AsSeBr in P63mc was studied in vdW-DF-C09, where its unit cell volume equals 155.4 Å³ and its number of formula units Z equals 2.